Computed values

Within PBEsol, Al4SbAs3 (space group P-43m) is found to have a cell volume of 200.6 Å³ and a number of formula units Z of 1.

Within PET-MAD-S 1.6 (machine-learned potential), Zn3HgSe4 (space group Amm2) is found to have a cell volume (16 atoms) of 410.4 Å³.

AlGaMgO4 (space group Imma) was studied in PBEsol, where its cell volume (Z = 4) equals 279.3 Å³.

Within r2SCAN, Ba3Lu4O9 (space group R3) is found to have a cell volume (hexagonal axes) of 775.2 Å³ and a number of atoms in the cell of 48.

CaSnSSe (space group Pmm2) was studied in optB88-vdW (remark: doubtful), where its cell volume (Z = 1) equals 104.0 Å³ and its volume per atom equals 26.00 Å³.

Within r2SCAN, ScF3 (space group P6/mmm) is found to have a cell volume of 214.2 Å³, a number of atoms in the cell of 12 and a volume per atom of 17.85 Å³.

Pd3Cd (space group Pm-3m) was studied in PBEsol, where its cell volume (4 atoms) equals 61.97 Å³ and its volume per atom equals 15.49 Å³.

MnVO3 (space group P-1) was studied in r2SCAN, where its cell volume equals 103.7 Å³ and its number of atoms in the cell equals 10.

RbCoMn3O8 (space group Cm) was studied in r²SCAN+rVV10, where its cell volume equals 268.6 Å³, its number of formula units Z equals 2 and its volume per atom equals 10.33 Å³.

K2CrO3 (space group Cmc2_1) was studied in r²SCAN+U, where its cell volume (24 atoms) equals 435.8 Å³.

Within PBEsol, LaYPd2 (space group Amm2) is found to have a cell volume of 184.3 Å³ and a number of formula units Z of 2.

Within r2SCAN, Sr2Ir3ZnSb4 (space group P-4m2) is found to have a cell volume (10 atoms) of 226.7 Å³ and a volume per atom of 22.67 Å³.

KScRu2O6 (space group P4/mmm) was studied in MACE-MPA-0 (machine-learned potential), where its cell volume equals 121.0 Å³ and its number of formula units Z equals 1.

BaCaBi3 (space group Pnna) was studied in r²SCAN+rVV10, where its cell volume equals 697.8 Å³ and its number of atoms in the cell equals 20.

CsMgZn3P3 (space group Pmm2) was studied in MACE-MPA-0 (machine-learned potential), where its cell volume (Z = 1) equals 183.0 Å³ and its volume per atom equals 22.87 Å³.

half-Heusler ZrNiSn was studied in optB86b-vdW, where its cell volume equals 227.5 Å³ and its number of formula units Z equals 4.

BaPdBi2 (space group Cmcm) was studied in vdW-DF-cx, where its cell volume equals 483.1 Å³ and its number of formula units Z equals 4.

CaIrO3-type MgSiO3 was studied in PBEsol, where its cell volume (Z = 4) equals 163.6 Å³.

chalcopyrite BeSiAs2 was studied in r²SCANh, where its cell volume equals 301.3 Å³ and its number of atoms in the cell equals 16.

Within HSE06, Ba3As2 (space group P-3m1) is found to have a cell volume (Z = 1) of 190.6 Å³.

Within r2SCAN, Hf3TaC4 (space group R-3m) is found to have a cell volume (hexagonal axes, 24 atoms) of 290.4 Å³.

Within r²SCAN+rVV10, Zn2SnSiN4 (space group P21/c) is found to have a cell volume of 384.6 Å³ and a number of formula units Z of 4.

Within r2SCAN, TaSbO4 (space group Pnna) is found to have a cell volume (24 atoms) of 328.6 Å³.

Na2PdO3 (space group C2/m) was studied in r2SCAN, where its cell volume (Z = 4) equals 264.2 Å³.